Computed values

r2SCAN+rVV10 predicts that C15 NdMg2(100)/tetragonal Sr3Ti2O7(001) has a minimum atom–atom distance between film and substrate of 1.93 angstrom and an interface dipole of 2.18 eV.

r2SCAN+rVV10 gives triclinic C17H23NO4 in P1 a stiffness coefficient c24 of -2.0 GPa, a stiffness coefficient c25 of -0.6 GPa, a stiffness coefficient c26 of 2.7 GPa, a stiffness coefficient c34 of -3.7 GPa, a stiffness coefficient c35 of -2.2 GPa and a stiffness coefficient c36 of 0.5 GPa.

r2SCAN+rVV10 gives tetragonal Ti5ZnSb2 in I4/mcm a crystallographic density Dx of 6.54 g/cm3, an energy relative to competing phases of -12 meV per atom, a cohesive energy (E_coh) of 4.50 eV/atom and a DOS(EF) of 0.69 per eV per atom.

r2SCAN+rVV10 with HSE06 band edges gives magnesium substituting for scandium in monoclinic Na3NdSc2Te6 in C2/m (remark: 4f levels left out) a (−/0) acceptor level above the valence band of 0.02 eV and a (−/0) acceptor level below the conduction band of 1.49 eV.

r2SCAN+rVV10 predicts that Rb6CaBr8 in R-3 has a per-atom electron population of the occupied Rb(4p) states of 6.0, an occupied Rb 4p band centre relative to the VBM of -9.06 eV, a per-atom electron population of the occupied Br(4p) states of 5.8 and an occupied Br 4p band centre relative to the VBM of -0.76 eV.

r2SCAN+U gives triclinic CaCo3Si4O12 in P1 a mh at 6° to [100] of 45 m_e.

r2SCAN+rVV10 predicts that triclinic C32H26N2O12 in P-1 has a calculated Eg of 1.05 eV.

r2SCAN+rVV10 predicts that triclinic BaAg2GeSe3S in P1 has a me* (11° from [110]) of 0.39 m_e, a me* (12° from [101]) of 0.42 m_e and a me* (14° from [1−1−1]) of 0.51 m_e.

PET-OMat-S+D3(BJ) (machine-learned potential) predicts that AlInSe3 in R3m has an atomic volume of 24.5 A^3/atom.

DFT-r2SCAN gives rhombohedral Mn4Ga in R-3m a largest local moment of 3.74 μB, a magnetization of 0.00 T, an abs(P(EF)) of 0.00 % and an energetic preference for ferromagnetism over the lowest-lying alternative ordering of -164.5 meV per magnetic atom.

DFT-r2SCAN predicts that Pr2Ir2O7 in Fd-3m has a total magnetic moment without the 4f contribution of 0.00 μB per formula unit.

DFT-PBEsol predicts that Cs2SCl6 in Fm-3m has an electron effective mass of 0.63 m_e.